Calculated properties

orthorhombic Ca4Au4AsP3 (space group Imm2, No. 44)
functional: optB88-vdW
cell volume: 520.9 Å³
number of formula units Z: 2
volume per atom: 21.70 Å³

CsNiCl3-type CsCdBr3
functional: PBE+D3
cell volume: 355.3 Å³
number of formula units Z: 2

orthorhombic K2TeI2Br2 (space group Amm2, No. 38)
functional: PET-OMAD-S (machine-learned potential)
cell volume: 1075 Å³
number of formula units Z: 4

monoclinic Pb2Mn2S3Te (space group Pm, No. 6)
functional: r2SCAN meta-GGA
cell volume: 219.7 Å³
number of formula units Z: 1